First-principles data

formula; symmetry; method; result
Bi2Na8Te; Immm, #71; HSE06; "calculated minimum direct energy gap 0.48 eV; calculated band gap with SOC 0.00 eV"
TaMg2LaO6; P21, #4; r²SCAN; calculated minimum direct energy gap 4.69 eV